{"compound": "hexagonal cupric sulfide", "method": "PET-MAD (a learned potential that was trained on r2SCAN), at its own relaxed structure and not DFT's", "unit cell volume [Å³]": 201.5, "number of atoms in the cell": 12, "volume per atom [Å³]": 16.79}
{"compound": "rhombohedral Al4NiCoRu2", "space_group": "R-3m", "method": "SevenNet-0 (machine-learned potential)", "volume of the unit cell (hexagonal axes) [Å³]": 305.8, "number of atoms in the cell": 24}